{"compound": "MgZn3CdTe5", "space_group": "P1", "method": "r²SCAN", "bulk modulus K [GPa]": 45}
{"compound": "Cs2W3O9(TeO3)", "space_group": "P63", "method": "r²SCAN", "bulk modulus K [GPa]": 57}